Simulation summary

| crystal | symmetry | functional | magnetic moment [μB per atom] |
|---|---|---|---|
| spinel LiTi2O4 | Fd-3m | vdW-DF2 | 0.0 |